Computed values

Crystal & Symmetry & Case & Theory & Result \\
\hline
ZnInON & Pmc2$_{1}$, #26 & negative charge carriers (e⁻) & HSE06 + SOC & peak relaxation-time-normalized power factor at 300 K 1.4 ×10¹⁰ W/(m K² s); peak relaxation-time-normalized power factor at 600 K 4.0 ×10¹⁰ W/(m K² s); peak relaxation-time-normalized power factor at 900 K 7.2 ×10¹⁰ W/(m K² s) \\
AgAs$_{2}$O$_{6}$ & C2/m, #12 & - & r2SCAN & highest spin moment in any atom-centred sphere 0.46 Bohr magnetons \\
MoSi2-type Ti2Pd & I4/mmm & (103) surface & r2SCAN & WF 4.18 eV \\
Sr$_{2}$PtNpO$_{6}$ & C2/m, #12 & - & r2SCAN & effective mass of holes at 2° to the c-axis 1.4 m₀; m*$_{h}$,b 2.2 m₀; hole eff. mass (2° from bc-plane normal) 24 m₀ \\